Calculated properties

compound, symmetry, theory, remark, total spin moment [μB per formula unit]
Lu₂MoO₅, "C2/m, No. 12", r²SCAN, the magnetic order is undecided, 0.34
SrCoFeO₄, "Cc, No. 9", r²SCAN, -, 1.00
Ca4DyO5, I4/m, r²SCAN, 4f moments left out, 0.00
cubic perovskite AgZnF₃, -, r2SCAN+rVV10, -, 0.00